Calculated properties

Q: What does derived from HSE06, and from the study of doping limits (r2SCAN, against HSE06's band edges) give for WBeSi10C12 (space group P-42m)?
A: The separation of the n-type and p-type Fermi-level pinning energies is -0.26 eV.